DFT results

MoAlN2 (space group P3m1), (11-20) face, 4.5 Å film; r2SCAN+SOC; work function φ 3.35 eV
NdCo12B6 (space group R-3m), (11-20) face, terminated by 3 Co over 2 Co; r2SCAN; work function φ 4.53 eV
SrAgGa6 (space group P4/mmm), (100) face, terminated by SrAgGa2 over 4 Ga; r2SCAN; work function φ 3.69 eV
Li5MgIn2 (space group R-3m), (11-20) face; r2SCAN; work function φ 3.70 eV
ordered SnTa0.5Nb0.5S2 (space group P-6m2), (0001) face, terminated by S over Ta; r2SCAN; work function φ 5.87 eV
Nd5Ga3 (space group I4/mcm), (101) face, terminated by Nd over Ga; r2SCAN; work function φ 2.91 eV
chromium(III) telluride (Cr2Te3) (space group P-31c), (0001) face, terminated by Cr over 3 Te; r2SCAN; work function φ 3.94 eV
Nb3CN (space group Fddd), (012) face; r2SCAN; work function φ 3.53 eV